DFT results

Bi₅Ca₈P [I-4] was studied in r2SCAN+rVV10, where its mean atomic volume equals 30.1 Å^3/atom. Ga2Al3As5 [Cm] (-1.6% uniaxial strain along [100]) was studied in SevenNet-0 (machine-learned potential), where its mean atomic volume equals 23.4 Å^3/atom.